Calculations on tetragonal NaYBi [#139] (ε_biax = -3% in the (001) plane) with PBE yield a relative change in the (001) interplanar spacing of 1.247 %. Calculations on gamma-LiBO2 (ε_biax = +0.75% in the (001) plane) with PBEsol yield a relative change in the (001) interplanar spacing of -0.850 %.